Calculated properties

HSE06 run on MgO [Fm-3m], Cl migration by the vacancy mechanism, rock-salt, on O's site, paired with a vacancy of O, charge +3 finished: Em (3D) = 2.07 eV, energy of the highest saddle point for an impurity jump = 2.07 eV
HSE06 run on yttrium trifluoride (YF₃) [Pnma], interstitial tungsten (Wᵢ) diffusion, orthorhombic, q = +2, unpaired electrons: 2 finished: barrier to migration in the [0 1 0] direction = 1.81 eV
RPA+ on r2SCAN's orbitals run on lithium metatantalate (LiTaO₃), interstitial silver (Agᵢ) diffusion, rhombohedral, q = +1 (remark: this method missed its lab check) finished: Em (3D) = 2.05 eV
RPA+ on HSE06's orbitals run on Si3N4, Mn migration by the interstitial mechanism, β-phase, charge +2, unpaired electrons: 5 (remark: In this method r2SCAN's two structures are level within 0.03 eV, so they probably aren't its own minimum and saddle, and its own barrier may be higher; this method missed its lab check) finished: ΔEm ([0 0 1] direction) = 0.00 eV
r2SCAN run on gallium(III) antimonide (GaSb), interstitial silicon (Siᵢ) diffusion, q = 0 finished: Em (3D) = 0.40 eV
r2SCAN run on boron nitride (BN) [F4̄3m], interstitial aluminum (Alᵢ) diffusion, zinc-blende, q = +3 finished: Em (3D) = 2.57 eV
r2SCAN run on ZnS [F-43m], Pd migration by the interstitial mechanism, zinc-blende, charge 0 finished: Em (3D) = 0.38 eV
r2SCAN on a learned potential's paths run on B₃Nb₂ [Cmcm], boron vacancy diffusion, path: the easiest finished: activation energy for migration = 1.43 eV